First-principles data

According to r2SCAN with spin-orbit coupling, TiCs₂I₆ (Fm-3m) (temperature: 600, doping: 21) has a conductivity mass with 10²¹ electrons per cm³ at 600 K of 4.63 mₑ, a peak power factor with electrons at 600 K for 10 fs of 16.8 μW/(cm K²), a peak power factor with electrons at 600 K for 10 fs along the best axis of 16.8 μW/(cm K²), a conductivity mass with 10²¹ holes per cm³ at 600 K of 1.43 mₑ, a peak power factor with holes at 600 K for 10 fs of 44.5 μW/(cm K²) and a peak power factor with holes at 600 K for 10 fs along the best axis of 44.5 μW/(cm K²).